compound	space group	method	unit-cell volume [Å³]	number of formula units Z
Cd4S3Se	P3m1	PET-OMat-S (machine-learned potential)	216.6	1